DFT results

We ran r2SCAN+rVV10 on Li₃CuSi (No. 187) and found that its field gradient Vzz at Cu is 5.53 10²¹ V/m², its asymmetry η of the gradient at Cu is 0.00, its quadrupole resonance frequency of ⁶³Cu is 14.70 MHz and its quadrupole coupling of ⁶³Cu is 29.41 MHz.